With r2SCAN, we obtain for a random solid solution of CaAu1.5Cu0.5Si2 (I4/mmm) a formation enthalpy of -0.49 eV per atom.

With r2SCAN, we obtain for CuZnP2O7 (P-1) a formation enthalpy of -2.00 eV per atom.

Calculations on ordered PtAs0.5P1.5 (P21) with PBEsol yield a formation enthalpy of -0.71 eV per atom.

Calculations on germanium ditelluride (GeTe2) (P21/c) with rev-vdW-DF2 yield a formation enthalpy of 0.02 eV per atom.

Calculations on FePt4Ni3 (I4/mmm) with PBEsol yield a formation enthalpy of -0.15 eV per atom.

Calculations on Be4Ge3O10 (Pmn21) with r2SCAN yield a formation enthalpy of -2.30 eV per atom.

With r2SCAN, we obtain for EuMnCoP2 (I-4m2) (remark: doubtful: it relaxed to a cell whose proportions differ from the given one's by over 8%) a formation enthalpy of -0.93 eV per atom.

With optB86b-vdW, we obtain for In6SbAs5 (Cm) (remark: doubtful: it includes the strain energy of another functional's geometry) a formation enthalpy of -0.04 eV per atom.

Calculations on CdGa10O16 (R3m) with r2SCAN yield a formation enthalpy of -2.00 eV per atom.

Calculations on Ti9Si12Se2S (Pmmn) with r2SCAN yield a formation enthalpy of -0.76 eV per atom.

With r2SCAN, we obtain for MgFeIr (P4/nmm) a formation enthalpy of -0.25 eV per atom.

Calculations on ordered Cs0.5Rb1.5O (Pn-3m) with r2SCAN+rVV10 yield a formation enthalpy of -1.12 eV per atom.

Calculations on Ba2Ti2Fe2As4O (I4/mmm) with r2SCAN yield a formation enthalpy of -1.30 eV per atom.

Calculations on C14H17FN2O2S (P21) with r2SCAN+rVV10 yield a formation enthalpy of -0.18 eV per atom.

Calculations on GaCrSnO6 (P42nm) with r2SCAN+U yield a formation enthalpy of -1.83 eV per atom.

With r2SCAN+rVV10, we obtain for SmErIn2Se4 (P2/m) a formation enthalpy of -1.49 eV per atom.

With r2SCAN, we obtain for LaMgON (Pmc21) a formation enthalpy of -2.10 eV per atom.

With r2SCAN, we obtain for Sc6As3Se2S (C2/m) a formation enthalpy of -1.79 eV per atom.

With r2SCAN, we obtain for HfPd2Zn (Pmmn) a formation enthalpy of -0.70 eV per atom.

Calculations on TlSrF5 (C2/c) with r2SCAN yield a formation enthalpy of -2.92 eV per atom.

Calculations on SrCaPBr (R3m) with SCAN (remark: doubtful: it includes the strain energy of another functional's geometry) yield a formation enthalpy of -1.85 eV per atom.

Calculations on La3Cu4Sb4 (Immm) with r2SCAN yield a formation enthalpy of -0.74 eV per atom.

With optB86b-vdW, we obtain for PbGe2Si2 (R3m) (remark: doubtful: it includes the strain energy of another functional's geometry) a formation enthalpy of 0.28 eV per atom.

Calculations on HgPb2Sn3Te5Se (Cm) with r2SCAN yield a formation enthalpy of -0.32 eV per atom.

With r2SCAN+rVV10, we obtain for (S8)3(AsBr3) (R3m) a formation enthalpy of -0.07 eV per atom.

With r2SCAN+rVV10, we obtain for RbRhS2 (R3m) (remark: doubtful: it includes the strain energy of another functional's geometry) a formation enthalpy of -0.96 eV per atom.

Calculations on strontium hexafluoroplumbate(IV) (SrPbF6) (R-3) with LDA yield a formation enthalpy of -2.93 eV per atom.

Calculations on LiMgPd2In2 (P-3m1) with r2SCAN yield a formation enthalpy of -0.61 eV per atom.

Calculations on Hf3NbN4 (Pm-3m) with r2SCAN yield a formation enthalpy of -1.72 eV per atom.

Calculations on ordered Sc0.25Al0.75N (Cm) with HSE06 yield a formation enthalpy of -1.49 eV per atom.

With r2SCAN, we obtain for Ba2HoReO6 (Fm-3m) a formation enthalpy of -2.95 eV per atom.

Calculations on Zr2In (I4/mmm) with BLYP yield a formation enthalpy of -0.16 eV per atom.